Calculated properties

Crystal & Space group & System & Method & Remark & Result \\
\hline
AgCaPt & No. 63 & - & r²SCAN & - & D(E$_{F}$) with spin-orbit interaction 0.31 per eV per atom \\
Mg4Ru & I4/m & - & r²SCAN & - & volume-normalised absorption cross-section of a small spherical particle in water over 400–700 nm 11 μm²/μm³; volume-normalised absorption cross-section of a small spherical particle in water over 700–1350 nm 6.4 μm²/μm³ \\
cinnabar-type mercury(II) selenide & - & La substitutional on Hg & r2SCAN+rVV10 with HSE06 band edges & further charges may be stable & ε(+/0) − E$_{v}$ 1.41 eV; E$_{c}$ − ε(+/0) 0.02 eV \\
Co$_{3}$N$_{5}$W & No. 156 & - & r²SCAN & - & net spin moment 0.00 μB/atom \\
LaRhP & I41md & -1.6% uniaxial strain along [110] & r²SCAN & - & frequency of the lowest Γ-point optical mode (negative values denote imaginary frequencies) 83.88 cm^-1 \\
BBiTa$_{2}$ & No. 63 & - & r²SCAN & - & net spin moment 0.00 μB/atom \\
Ba3SiO5 & I4/mcm & at 300 K & r²SCAN & - & κ$_{ph}$ ∥ a 1.5 W/(m K); κ$_{L}$,b 1.5 W/(m K); lattice thermal conductivity κ$_{l}$ in the c direction 1.4 W/(m K) \\
Mg2HgS3 & Fdd2 & - & HSE06 & - & cell length a 8.115 Å; lattice parameter b 24.34 Å; length of lattice vector c 11.51 Å; ρ 4.037 g cm⁻³; average nearest-neighbor distance 2.467 Å; shortest interatomic distance 2.446 Å \\